According to PET-OMAD-S (machine-learned potential), Ru4CuAl5 [P4/mmm] has a unit cell volume (Z = 1) of 130.9 Å³ and a volume per atom of 13.09 Å³.
According to vdW-DF3-opt1, In4Te2SeS [R3m] has a unit-cell volume (hexagonal axes) of 746.8 Å³ and a number of formula units Z of 3.
At the GGA-PBEsol level, GeSc2SeTe3 [Imm2] shows a cell volume (14 atoms) of 374.3 Å³.
At the GGA-PBE level, CdMg3SSe3 [R3m] shows a volume of the unit cell (hexagonal axes) of 638.8 Å³ and a number of formula units Z of 3.
At the MACE-MPA-0 (machine-learned potential) level, chalcopyrite CGSe shows a unit cell volume (Z = 4) of 363.2 Å³.
At the r2SCAN+rVV10 level, CuAuGeSe3 [Pna21] shows a unit cell volume (24 atoms) of 544.1 Å³ and a volume per atom of 22.67 Å³.
At the r²SCAN level, Li2CuAlSi2 [P-4m2] shows a volume of the conventional unit cell of 95.88 Å³ and a number of atoms in the cell of 6.
At the HSE level, A15 V3Al shows a unit cell volume of 107.5 Å³, a number of atoms in the cell of 8 and a volume per atom of 13.43 Å³.